## AgLu8Li7O16 in Cm
HSE06 results
volume of the unit cell: 768.6 Å³
number of atoms in the cell: 64

## Zn2PtCa in R3m
r2SCAN results
volume of the unit cell (hexagonal axes): 248.7 Å³
number of formula units Z: 3

## Sc3LiO4 in I4/mmm
r2SCAN+rVV10 results
volume of the unit cell (Z = 2): 164.3 Å³

## AlAgTe2 in P42/m
MACE-MPA-0 (machine-learned potential) results
volume of the unit cell: 305.7 Å³
number of atoms in the cell: 8

## Cr2CdSe4 spinel
OFR2 results
volume of the unit cell (56 atoms): 1228 Å³

## LuNbO4 in P2/c
PBEsol results
volume of the unit cell: 140.0 Å³
number of atoms in the cell: 12
volume per atom: 11.67 Å³

## InCo2Zn in P4/mmm
HSE06 results
volume of the unit cell: 52.51 Å³
number of formula units Z: 1
volume per atom: 13.13 Å³

## Y2PS in C2/m
PET-OMAD-S (machine-learned potential) results
volume of the unit cell (8 atoms): 169.7 Å³
volume per atom: 21.21 Å³